DFT results

Compound; Symmetry; Theory; Transport spin polarization [%]
NaPu5Br12; #12; r2SCAN+rVV10; 100
Fr2KCu2Cl6; #12; r2SCAN+rVV10; -100